First-principles data

Cu2LaSn2 (#139) / DFT (r2SCAN) / bulk resistivity times mean free path along the axis where the product is largest: 18.8 ×10⁻¹⁶ Ω m²
Ga3Zn5 (#65) / DFT (r2SCAN) / bulk resistivity times mean free path along the axis where the product is largest: 7.01 ×10⁻¹⁶ Ω m²